Calculated properties

At the PBEsol + spin-orbit coupling level, L12 Ir3Zr [Pm-3m, no. 221] shows a superconducting energy gap of 0.026 meV, a London penetration depth λ_L of 41 nm, a coherence length ξ of 2900 nm, a renormalized Sommerfeld coefficient γ_0(1 + λ_ep) of 9.9 mJ/(K² mol of formula units), a D(E_F) including both spins of 0.76 per eV per atom and a Drude plasma frequency of 5.7 eV.

According to r²SCAN, IrBaGe3 [I4mm, no. 107] has a superconducting energy gap of 0.035 meV, a London penetration depth λ_L of 60 nm, a coherence length ξ of 2700 nm, a renormalized Sommerfeld coefficient γ_0(1 + λ_ep) of 5.4 mJ/(K² mol of formula units), a D(E_F) including both spins of 0.33 per eV per atom and a Drude plasma frequency of 3.9 eV.

At the r²SCAN level, ZnNi2La2 [Immm, no. 71] shows a superconducting energy gap of 0.54 meV, a relative width of the superconducting gap distribution of 48 %, a London penetration depth λ_L of 77 nm, a coherence length ξ of 73 nm, a renormalized Sommerfeld coefficient γ_0(1 + λ_ep) of 17 mJ/(K² mol of formula units) and a D(E_F) including both spins of 0.82 per eV per atom.

According to r²SCAN, MgZn2-type Re2Sc has a superconducting energy gap of 0.49 meV, a relative width of the superconducting gap distribution of 74 %, a London penetration depth λ_L of 59 nm, a coherence length ξ of 110 nm, a renormalized Sommerfeld coefficient γ_0(1 + λ_ep) of 7.6 mJ/(K² mol of formula units) and a D(E_F) including both spins of 0.66 per eV per atom.